1. trigonal Hg3MgSe3Te in P3m1, #156: HSE06 unit cell volume 241.2 Å³, number of atoms in the cell 8
2. tetragonal O3Pt4S in I-42m, #121: PBEsol volume of the conventional unit cell 223.2 Å³, number of atoms in the cell 16
3. trigonal AgPt8 in P-31m, #162: PBEsol unit cell volume 136.3 Å³, number of atoms in the cell 9
4. triclinic AgCdCuPbSe2Te2 in P1, #1: PBEsol cell volume V (Z = 1) 231.0 Å³
5. Ta5WCN5 in P3m1: BEEF-vdW cell volume (Z = 1) 131.8 Å³
6. trigonal Ba2InMg6 in P-3m1, #164: r2SCAN+D4+SOC conventional cell volume (Z = 1) 271.5 Å³
7. tetragonal Sr3Tl in P4/mmm, #123: PET-OMat-S (machine-learned potential) unit cell volume 179.3 Å³, number of formula units Z 1
8. monoclinic Hg8S6SeTe in Pm, #6: PBEsol (remark: doubtful: two programs disagree under PBEsol) volume of the unit cell 431.9 Å³, number of atoms in the cell 16
9. orthorhombic Ca2Cu3O5 in Cmmm, #65: WC unit-cell volume (Z = 2) 234.3 Å³, volume per atom 11.71 Å³
10. monoclinic CaSr2 in C2/m, #12: r2SCAN volume of the conventional unit cell (12 atoms) 623.9 Å³
11. MoAg4 in I4/m: vdW-DF2 unit cell volume (10 atoms) 197.3 Å³
12. ZrGe2C3 in Imm2: PBEsol conventional cell volume (12 atoms) 160.0 Å³, volume per atom 13.33 Å³